DFT results

| Formula | Space group | Case | Theory | Compression modulus [GPa] | experiment |
|---|---|---|---|---|---|
| Zr3SiC | #63 | - | r²SCAN | 156 | - |
| Ti2NbSi | Cmcm | - | r²SCAN | 157 | - |
| ScZr2InC | P4/mmm | - | r²SCAN | 128 | - |
| rock salt InSe | #225 | - | r²SCAN | 58 | bulk modulus 51.2 GPa (rock-salt, high-pressure phase, equation of state extrapolated to zero pressure, powder XRD) |
| Zn2Sn2As3Sb | C2 | - | SG4 | 58 | - |
| Ti2Rh3 | #139 | - | r²SCAN | 205 | - |
| Ti4Fe2In5 | P2/m | - | r²SCAN | 93 | - |
| Ni3Cu | #25 | - | r²SCAN | 201 | - |
| YLuGe2 | #57 | superlattice with a 2 + 2 repeat | GGA-PBEsol | 89 | - |
| La6Sn2ON | #225 | - | r²SCAN+rVV10 | 77 | - |
| Hf5ZrN6 | #194 | - | r²SCAN | 270 | - |
| ScAlF6 | #148 | - | r²SCAN | 21 | - |
| Fe2Co2Pt4Ni5 | #8 | - | PET-OMat-S (machine-learned potential) | 175 | - |
| CaH2P4O12 | #14 | - | r²SCAN | 37 | - |
| Mn2CoIr | #123 | - | r²SCAN | 168 | - |
| InAlS2 | C2/m | - | r²SCAN+rVV10 | 32 | - |
| LiZn2AlTe4 | #121 | - | r²SCAN | 40 | - |
| SrRhIrO6 | #149 | - | r²SCAN | 103 | - |
| SrIrCoO6 | P312 | - | PET-OMat-S (machine-learned potential) | 94 | - |
| Mg3Zr2Cu4 | P-3m1 | - | r²SCAN | 94 | - |
| TaWNb2Si4As4 | I4mm | - | PET-OMat-S (machine-learned potential) | 157 | - |
| V2C | I4/mcm | - | PET-OMAD-S (machine-learned potential) | 274 | - |
| Mg2CuAl | #38 | - | PET-OMAD-S (machine-learned potential) | 57 | - |
| Ni2CuGa | #123 | - | r²SCAN | 189 | - |
| Rb2Ga2Sb2O7 | P-3m1 | - | r²SCAN | 48 | - |
| Sn2SeS | Pmn21 | - | r²SCAN+rVV10 | 31 | - |
| Mo5C2 | #15 | - | r²SCAN | 298 | - |
| TiCoGa2 | #63 | lattice fixed to that of ZrCoGa2 | GGA-PBEsol | 100 | - |
| Ca4Au4Si3Ge | #146 | - | MACE-MPA-0 (machine-learned potential) | 60 | - |
| Ge(SO3)2 | #14 | - | r²SCAN | 46 | - |
| CaCoIr | #74 | - | r²SCAN | 122 | - |
| Sc2PdGa2 | #127 | - | SevenNet-l3i5 (machine-learned potential) | 94 | - |